Computed values

1. PdTe2 (space group Pnnm): r2SCAN+rVV10 dNN(Pd–Te) 2.74 Å
2. Rh3Pb2Se2 (space group R-3m): r2SCAN compression modulus 89 GPa
3. rhombohedral K3AuSe2 (space group R-3c): HSE06 calculated smallest valence-to-conduction band gap at the same k-point 3.218 eV
4. hexagonal Ca6Sn2Ge (space group P-62m), (10-10) surface, Ca-terminated, with Sn beneath: r2SCAN surface energy 0.79 J m-2
5. monoclinic CuNiS4 (space group C2/c): r2SCAN+rVV10 M_tot (monolayer) 0.34 μB per formula unit, layer thickness between outermost atomic planes 2.27 Å, bulk layer spacing d 3.61 Å, distance of closest approach between atoms of different layers 3.17 Å
6. CaZrO3(100) covered by TaN(10-10) [P-62m], coincidence cell 3: r2SCAN+rVV10 shortest nearest-neighbour distance across the interface 1.96 Å
7. tetragonal BaLa2Te4 (space group I-42d), (301) surface: r2SCAN+rVV10 surface energy 0.70 J m-2
8. rhombohedral Ca9Sn5 (space group R-3): r2SCAN first-neighbor distance r(Sn–Sn) 3.03 Å, dNN(Ca–Sn) 3.10 Å